DFT results

CrGa₄ (Immm) was studied in PBE (remark: not the ground state), where its magnetic moment per formula unit equals 2.98 μB.
Within r2SCAN, Cu₅S₄ (P6₃/mmc) is found to have a magnetic moment per formula unit of 0.00 μB.
Within r2SCAN, Co₃C₂ (P4/mbm) is found to have a magnetic moment per formula unit of 4.89 μB.
copper(II) oxide (P4₂/mmc) was studied in r²SCAN+U+rVV10, where its magnetic moment per formula unit equals 0.00 μB.
Fr₃PtO₄ (I4/mmm) was studied in r2SCAN, where its magnetic moment per formula unit equals 0.00 μB.
SrCu₃O₄ (Pm3̄n) was studied in r²SCAN+U, where its magnetic moment per formula unit equals 0.00 μB.
Ta3Mn2B (P4132) was studied in PBE, where its magnetic moment per formula unit equals 0.00 μB.
Within r²SCAN+rVV10, Cs₂Cu₂HgSeS₂ (Pmma) is found to have a magnetic moment per formula unit of 0.00 μB.
monoclinic zinc diarsenide was studied in r2SCAN, where its magnetic moment per formula unit equals 0.00 μB.
Cu2Fe3S10 (P2/m) was studied in PBE, where its magnetic moment per formula unit equals 0.00 μB.
Within r2SCAN, LaCuSe₂ (P2₁/c) is found to have a magnetic moment per formula unit of 0.00 μB.
Within r2SCAN, Sc₃SbN (Pm3̄m) is found to have a magnetic moment per formula unit of 0.00 μB.
Within r²SCAN+rVV10, CsMgScSe₃ (Cmcm) is found to have a magnetic moment per formula unit of 0.00 μB.
Within HSE06+D3, Ag₂InGaS₄ (I4̄) is found to have a magnetic moment per formula unit of 0.00 μB.
NaLi₂As (Fm3̄m) was studied in r²SCAN+rVV10, where its magnetic moment per formula unit equals 0.00 μB.
Within PBE, SrCaSn (Pnma) is found to have a magnetic moment per formula unit of 0.00 μB.
Within r2SCAN, Rb₂CuZnF₆ (I4/mmm) is found to have a magnetic moment per formula unit of 0.00 μB.
Within r²SCAN+rVV10, Al₄(P₂S₆)₃ (C2) is found to have a magnetic moment per formula unit of 0.00 μB.
Cd₃PCl₃ (P3̄m1) was studied in PBE, where its magnetic moment per formula unit equals 0.00 μB.
La₂Fe₃ (P3̄m1) was studied in LDA (remark: other calculations of this phase find no net moment), where its magnetic moment per formula unit equals 3.47 μB.
rutile-type zirconium oxide was studied in r²SCAN+rVV10, where its magnetic moment per formula unit equals 0.00 μB.
NiPd₂Te₂ (Ibam) was studied in r²SCAN+rVV10, where its magnetic moment per formula unit equals 0.00 μB.
VSiO₃ (R3̄) was studied in r²SCAN+U, where its magnetic moment per formula unit equals 0.00 μB.
Within LDA, KNaMnH6 (I-4m2) (remark: another spin order may be lower) is found to have a magnetic moment per formula unit of 3.00 μB.